According to optPBE-vdW, LaInAl [P63/mmc] (remark: doubtful) has a DOS within ~0.2 eV of E_F of 0.632 states/eV per atom.